Computed values

C14H12N2O6 [P2_1/c, #14]; r2SCAN+rVV10; effective mass of holes at 6° to the a-axis 2.2 m0; effective mass of holes at 6° to the ab-plane normal 23 m0; hole effective mass along b 24 m0
LiGaO2 [Pna2_1, #33]; r²SCAN; hole effective mass along the c axis 0.94 m0; hole effective mass along b 3.9 m0; hole effective mass along [100] 4.2 m0
LiMgPO4 [Pnma, #62]; r²SCAN; hole effective mass along b 1.9 m0; hole effective mass along [100] 4.0 m0; hole effective mass along the c axis 7.2 m0
SiO2 [I4/mcm]; r²SCAN; mh* (ab plane) 7.3 m0; hole effective mass along the c axis 1.2 m0
Tl2ThF6 [P-62m]; r²SCAN; mh* (ab plane) 3.5 m0; hole effective mass along the c axis 1.7 m0
BaCaZnS3 [Cmcm, #63]; r²SCAN; hole effective mass along [100] 0.98 m0; hole effective mass along the c axis 1.0 m0; hole effective mass along b 1.8 m0
Na2CaHfSe4 [P2/m]; r²SCAN; hole effective mass along b 0.25 m0; effective mass of holes at 3° to the a-axis 0.91 m0; effective mass of holes at 3° to the ab-plane normal 7.1 m0
BaAgCoF6 [P1, #1]; r2SCAN+U; effective hole mass along a direction 11 degrees from the crystallographic b axis 3.0 m0; effective mass of holes at 11° to the ab-plane normal 13 m0